Computed values

AuZn2 in Pnma
functional: r2SCAN
states at the Fermi level: 0.25 per eV per atom

MgZr5 in P-62m
functional: r2SCAN
states at the Fermi level: 0.79 per eV per atom

ThPd2Ge2 in I4/mmm
functional: r2SCAN
states at the Fermi level: 0.42 per eV per atom

Ba3Mg4Ga4 in Immm
functional: r2SCAN
states at the Fermi level: 0.71 per eV per atom

Sc2Cu4Zn5 in Fmmm
functional: r2SCAN
states at the Fermi level: 0.36 per eV per atom

Mn4AlSiC2 in P-6m2
functional: r2SCAN
states at the Fermi level: 0.40 per eV per atom

YbNi5Si3 in Pnma
functional: r2SCAN
states at the Fermi level: 0.80 per eV per atom

Ni3AuP8 in R-3
functional: r2SCAN
states at the Fermi level: 0.30 per eV per atom

YCrOTe2 in C2/m
functional: r2SCAN
states at the Fermi level: 0.23 per eV per atom

CuAgAu in C2/m
functional: r2SCAN
states at the Fermi level: 0.25 per eV per atom

Sc2Hf3Al in Cmmm
functional: r2SCAN
states at the Fermi level: 1.02 per eV per atom

Ta5Fe4P4 in I4/m
functional: r2SCAN
states at the Fermi level: 0.48 per eV per atom

La3IrPd2Sn3 in P-62m
functional: r2SCAN
states at the Fermi level: 0.34 per eV per atom

Ni6AsTe2 in I4mm
functional: r2SCAN
states at the Fermi level: 0.60 per eV per atom

MgZn2Ga in P4/mmm
functional: r2SCAN
states at the Fermi level: 0.29 per eV per atom

CuAu in C2/m
functional: r2SCAN
states at the Fermi level: 0.25 per eV per atom